DFT results

When Zn(H2PO2)2 (space group Pmma) is calculated with r²SCAN+rVV10, the magnetic moment per formula unit is 0.00 μB.
When triclinic Fe2NaO4 (space group #2) is calculated with r²SCAN+U+rVV10, the magnetic moment per formula unit is 0.00 μB.
We ran DFT (r2SCAN) on rhombohedral Ru2Se3Br (space group #148) and found that its magnetic moment per formula unit is 0.00 μB.
We ran DFT (r2SCAN) on tetragonal Ga4NiLi2 (space group #123) and found that its magnetic moment per formula unit is 0.00 μB.